{"formula": "paraelectric LiTaO3", "xc": "r2SCAN", "cell volume (hexagonal axes) [Å³]": 318.2, "number of formula units Z": 6}